First-principles data

compound, symmetry, method, result
tetragonal HfPd6In, "P4/mmm, no. 123", r²SCAN, shear modulus μ 71.6 GPa; elastic modulus 189 GPa; Poisson coefficient 0.32; density 12.2 g/cm3; bulk modulus 174 GPa; universal anisotropy 0.45
Sc4SbTe3, Cmmm, r2SCAN+rVV10, shear modulus μ 37 GPa; elastic modulus 94 GPa